First-principles data

crystal & functional & remark & result \\
\hline
orthorhombic LaRh (010)/tetragonal Ba$_{2}$CaWO$_{6}$ (112) interface & r²SCAN+rVV10 & this method failed a lab check: work of separation & work of separation 1.13 J/m^2 \\
tetragonal NaMgAs (001)/trigonal HfS$_{2}$ (0001) interface & r²SCAN+rVV10 & - & work of separation 0.48 J/m^2; shortest nearest-neighbor distance across the interface 2.90 Å; dipole-induced potential shift at the interface -2.20 eV \\